[r2SCAN] BaSm2O4 (No. 62), T = 600 K: phonon frequency below which 50% of the heat is carried for a grain size of 100 nm = 63 cm⁻¹, phonon frequency below which 90% of the heat is carried for a grain size of 100 nm = 143 cm⁻¹
[r2SCAN] CaMg2Cu (Cmcm): interband imaginary permittivity ε″ at 3 eV = 4.1, interband imaginary permittivity ε″ at 5 eV = 3.1
[r2SCAN] Cd5SSe3Te (I4mm): enthalpy of formation = -0.58 eV atom⁻¹
[HSE06+SOC] InSbS4 (No. 10): thermopower of the undoped material at 600 K assuming DOS-proportional scattering = -539 μV K⁻¹, thermopower of the undoped material at 900 K assuming DOS-proportional scattering = -479 μV K⁻¹
[HSE06+SOC] anorthite (CAS2) (No. 2), conduction electrons: Seebeck coefficient at 300 K and a carrier concentration of 1e+18 cm⁻³ = -396 μV K⁻¹, Seebeck coefficient at 300 K and a carrier concentration of 1e+19 cm⁻³ = -206 μV K⁻¹, Seebeck coefficient at 300 K and a carrier concentration of 1e+20 cm⁻³ = -64 μV K⁻¹
[r2SCAN+U] orthorhombic nickel(II) arsenate, T = 600 K: lattice thermal conductivity along the a axis within a single 100 nm grain = 5.1 W/mK, lattice contribution to the thermal conductivity along b within one grain of size 100 nm = 4.2 W/mK, κL along c in a single 100 nm grain = 5.3 W/mK
[r2SCAN+U] In3MoO7 (No. 4): elastic modulus c11 = 300 GPa, elastic modulus c12 = 143 GPa, elastic modulus c13 = 116 GPa, elastic modulus c22 = 250 GPa, elastic modulus c23 = 88.2 GPa, elastic modulus c33 = 225 GPa
[HSE06+SOC] Ag2GeTeO6 (No. 146), hole carriers: Seebeck coefficient at 300 K and a carrier concentration of 1e+18 cm⁻³ = 739 μV K⁻¹, Seebeck coefficient at 300 K and a carrier concentration of 1e+19 cm⁻³ = 541 μV K⁻¹, Seebeck coefficient at 300 K and a carrier concentration of 1e+20 cm⁻³ = 343 μV K⁻¹, Seebeck coefficient at 300 K and a carrier concentration of 1e+21 cm⁻³ = 153 μV K⁻¹
[PBEsol] kaliochalcite (KH3Cu2S2O10): enthalpy of formation = -1.30 eV atom⁻¹
[r2SCAN+SOC] α-magnesium antimonide (remark: The undoped crystal's own electrons and holes change the coefficient by 10 μV/K or more up to 10¹⁸ per cm³ at 600 K and up to 10¹⁹ at 900 K, and the second set's often at heavier doping and lower temperature too. Those values, of which some even have their sign reversed, hang on the gap, and on giving electrons and holes the same relaxation time. r2SCAN usually makes a gap too narrow. HSE06 gives these bands a gap of 0.48 eV): intrinsic σ/τ at 300 K = 0.00024 ×10¹⁸ per Ω m s, intrinsic σ/τ at 600 K = 0.072 ×10¹⁸ per Ω m s, intrinsic σ/τ at 900 K = 0.62 ×10¹⁸ per Ω m s
[GAM] PdCo2B (No. 63) (remark: doubtful): mean atomic volume = 10.4 Å³ per atom
[r2SCAN+rVV10] Pd3RhSe8 (No. 166): dip position in the reflection spectrum = 430 nm, reflectance at the local minimum of the reflection spectrum = 46 %
[r2SCAN] RhBiAs (No. 14): elastic modulus c46 = -20.9 GPa
[r2SCAN+rVV10] Cu6InGe (Pmm2): enthalpy of formation = 0.00 eV atom⁻¹
[r2SCAN] Rb2BaPt2(CN)8 (No. 123): rms thermal displacement of C atoms parallel to c at 298 K = 0.166 angstrom, r.m.s. amplitude of thermal vibration of C transverse to the c-axis at T = 298 K = 0.146 angstrom, rms thermal displacement of N atoms parallel to c at 298 K = 0.208 angstrom, r.m.s. amplitude of thermal vibration of N transverse to the c-axis at T = 298 K = 0.183 angstrom
[r2SCAN+SOC] Cr2Fe21B6 (Fm-3m): mL(Cr) with spins along the a direction = -0.026 μ_B
[Meep, on r2SCAN] LaZnTl (P63/mmc): WGP ER (λ = 365 nm) = 27.8 dB, wire-grid polarizer transmittance at 365 nm = 65 %
[r2SCAN] scandium monosulfide (No. 194): principal EFG component Vzz at the Sc site = -2.96 ×10²¹ V/m², asymmetry parameter of the electric field gradient at Sc = 0.00, magnitude of CQ(Sc) = 15.8 MHz, highest NQR transition frequency for Sc = 3.38 MHz, principal EFG component Vzz at the S site = 1.79 ×10²¹ V/m², asymmetry parameter of the electric field gradient at S = 0.00
[r2SCAN] fergusonite lutetium niobate, (110) facet, LuO termination above O: calculated band gap at the surface = 4.09 eV
[r2SCAN] Cu7Al (No. 225), (110) facet, 4 Cu termination above Cu3Al: work function = 4.40 eV
[r2SCAN] HfRh2Sn2 (No. 59): unscreened intraband plasma energy = 3.76 eV, minimum unscreened plasma energy over polarizations = 1.81 eV, position of the lowest plasmon resonance = 14.58 eV, total solar absorptance of an opaque surface = 49 %, daylight transmittance of a 10 nm film = 31 %, hyperbolic window width = 0.10 eV
[HISS] GdMnSi (No. 129), Ge_Si defect, on 1 of 8 sublattice sites: N(E) within ~0.4 eV of EF = 0.420 states/eV per atom, spin polarization P close to the Fermi level = -23.38 %, net spin magnetisation per cell = 93.62 μ_B, maximum atom-resolved spin moment = 7.374 μ_B
[r2SCAN] Rh3ZnGa2 (P-3m1): interband imaginary permittivity ε″ at 3 eV = 13, interband imaginary permittivity ε″ at 5 eV = 4.4
[r2SCAN+rVV10] AcSBr (No. 14): enthalpy of formation = -2.49 eV atom⁻¹